DFT results

| formula | symmetry | functional | double refraction | refractive index (RI) |
|---|---|---|---|---|
| Ag$_{2}$S$_{3}$ | No. 43 | HSE06, of the electrons alone, at long wavelengths | 0.447 | 2.227 |
| YIrSeS2 | Pnma | HSE06+D3, of the electrons alone, at long wavelengths | 0.426 | 3.277 |
| Zn2SiTe4 | I-4 | HSEsol, of the electrons alone, at long wavelengths | 0.015 | 2.916 |